First-principles data

With DFT-r2SCAN, we obtain for AlGaNb in #63 an E_above_hull of 74 meV/atom, a cohesive energy per atom of 4.66 eV per atom, a total density of states (TDOS) at EF of 0.32 per eV per atom, a γ_band of 2.28 mJ/(mol K²) and a ρ of 6.47 g/cm^3.